Computed values

With SevenNet-0 (machine-learned potential), we obtain for zirconium titanium oxide (ZrTi3O8) (space group Pmmm, orthorhombic) a unit cell volume of 136.6 Å³ and a number of formula units Z of 1.
Calculations on BaSnHfZrO6 (space group Fmm2, orthorhombic) with DFT (PBEsol) yield a unit cell volume (Z = 8) of 1150 Å³.
With PET-MAD-S 1.6 (machine-learned potential), we obtain for hafnium niobium carbide (Hf2Nb2C3) (space group C2/m, monoclinic) a unit cell volume (Z = 2) of 186.8 Å³.
With DFT-LDA, we obtain for Mn3FeNi12 (space group P4/mmm) a unit cell volume (Z = 1) of 165.1 Å³ and a volume per atom of 10.32 Å³.
Calculations on Ag2ZnGeSe3Te (space group Ama2, orthorhombic) with DFT (PBEsol) yield a unit cell volume of 818.8 Å³, a number of formula units Z of 4 and a volume per atom of 25.59 Å³.
Calculations on MgCu2 (space group Fd-3m) with EAM (force field) yield a unit cell volume (24 atoms) of 365.0 Å³.
With PET-OMat-S (machine-learned potential), we obtain for quadruple perovskite YV4Cu3O12 a unit cell volume of 406.6 Å³ and a number of atoms in the cell of 40.
Calculations on barium gallium tantalum oxide (Ba2GaTaO6) (space group Fm-3m, cubic) with HSE06 hybrid DFT yield a unit cell volume of 521.6 Å³ and a number of formula units Z of 4.
Calculations on CuAlP2S6 (space group R3, rhombohedral) with r2SCAN+rVV10 yield a unit cell volume (hexagonal axes) of 593.4 Å³ and a number of atoms in the cell of 30.
Calculations on zinc-blende BAs with DFT-LDA yield a unit cell volume (8 atoms) of 106.3 Å³.
With r2SCAN+rVV10, we obtain for Sr3GeO (space group P6_3/mmc, hexagonal) a unit cell volume (Z = 2) of 255.1 Å³.
With r2SCAN+U, we obtain for CuAl2BO6 (space group Pnma, orthorhombic) a unit cell volume of 341.6 Å³ and a number of atoms in the cell of 40.
With rVV10, we obtain for BN (space group P-6m2, hexagonal) a unit cell volume of 36.06 Å³, a number of formula units Z of 2 and a volume per atom of 9.016 Å³.
With r2SCAN meta-GGA, we obtain for gadolinium hafnium niobium oxide (GdHf6NbO16) (space group P1, triclinic) a unit cell volume (Z = 1) of 282.7 Å³.
With PET-OMat-S (machine-learned potential), we obtain for nickel oxide (NiO) (space group Fm-3m, cubic) (remark: not the ground state) a unit cell volume (8 atoms) of 75.43 Å³ and a volume per atom of 9.429 Å³.
Calculations on FeNiPt2 (space group P4/mmm) with r2SCAN+rVV10 yield a unit cell volume of 53.52 Å³, a number of formula units Z of 1 and a volume per atom of 13.38 Å³.
With PET-OMat-S (machine-learned potential), we obtain for manganese hafnium antimonide (MnHfSb2) (space group P-3m1, trigonal) a unit cell volume of 89.21 Å³, a number of atoms in the cell of 4 and a volume per atom of 22.30 Å³.
With BEEF-vdW, we obtain for intermetallic CrRu3 (space group Pm-3m, cubic) a unit cell volume of 53.93 Å³ and a number of formula units Z of 1.
Calculations on Ni2BiSbAs2 (space group P2_1, monoclinic) with DFT (PBEsol) yield a unit cell volume of 219.2 Å³ and a number of formula units Z of 2.
Calculations on ordered K2.5Li0.5Sb (space group R-3m, rhombohedral) with WC yield a unit cell volume (hexagonal axes) of 894.2 Å³, a number of atoms in the cell of 24 and a volume per atom of 37.26 Å³.
Calculations on hafnium niobium tantalum carbide (HfNb2Ta6C6) (space group Immm, orthorhombic) with DFT (PBEsol) yield a unit cell volume (30 atoms) of 389.3 Å³.
Calculations on In2Ga3BAs6 (space group Pmm2) with vdW-DF3-opt2 yield a unit cell volume of 279.5 Å³, a number of formula units Z of 1 and a volume per atom of 23.29 Å³.
With DFT (PBEsol), we obtain for intermetallic Fe15Co (space group Pm-3m, cubic) a unit cell volume (Z = 1) of 176.0 Å³.
Calculations on sodium aluminum fluoride (Na3AlF6) (space group P2_1/c, monoclinic) with PBE+D3 yield a unit cell volume of 237.4 Å³ and a number of atoms in the cell of 20.